Computed values

Zr2SnPtS8 (C2/m)
functional: r2SCAN+D3(BJ)
mean spacing of the layers: 5.815 Å

MoReS4 (Pm, monoclinic)
functional: PBE+D3(BJ)
mean spacing of the layers: 6.003 Å

VCrP2Se8 (C2, monoclinic)
functional: r2SCAN+rVV10
mean spacing of the layers: 6.436 Å